- rhombohedral Hg4SnS4Te in R3m: rVV10 (remark: doubtful) density of states within about 0.2 eV of the Fermi energy 0.254 states/eV per atom
- monoclinic CaLaFeTaO6 in Pc: r2SCAN+U and HSE06 strongest infrared line wavenumber 333 cm^-1, maximum IR mode intensity 1229 km/mol, total intensity of the IR-active modes 10201 km/mol, max. polar LO freq. 765 cm^-1
- rhombohedral Ti2TaMo2 in R-3m, (11-20) slab: r²SCAN oxygen adsorption energy calculated with the r²SCAN functional -3.24 eV, nitrogen adsorption energy calculated with the r²SCAN functional -2.80 eV, E_ads(N) − E_ads(O) (r2SCAN) 0.437 eV
- orthorhombic CaAuAl4 in Cmcm: r²SCAN shortest Au–Al bond length 2.52 Å, nearest-neighbour spacing d(Al–Al) 2.72 Å, shortest Ca–Al bond length 2.95 Å
- tetragonal ordered Cd0.4Zn0.6Te in I-4m2: GGA-PBEsol lowest q = 0 optical phonon frequency ν_opt (minus sign if imaginary) 32.00 cm^-1
- hexagonal ZrAu5 in P-62m: r²SCAN mean Bader charge on zirconium atoms 1.86 e, mean Bader charge on gold atoms -0.37 e
- cubic TiCoPtIn in F-43m: r2SCAN+SOC orbital moment per Ti atom (M ∥ a) 0.011 μ_B, orbital moment per Co atom (M ∥ a) 0.038 μ_B, orbital moment per Pt atom (M ∥ a) 0.017 μ_B
- sulvanite-type Cu3VSe4, Mg incorporated on the Cu sublattice: r2SCAN with HSE06 band edges (+1/0) thermodynamic transition level above the valence band edge 0.78 eV, (+1/0) thermodynamic transition level below the conduction band edge 0.95 eV